r2SCAN+rVV10 run on PoRb₂Se₂V (#12) finished: energy above hull = 63 meV/atom, cohesive energy = 3.45 eV/atom, density = 4.55 g/cm³, formation energy with spin-orbit coupling = -1.019 eV/atom
r2SCAN run on AlBaLaO₄ (#19) finished: energy above hull = 0.0 meV/atom, cohesive energy = 6.40 eV/atom, density = 5.83 g/cm³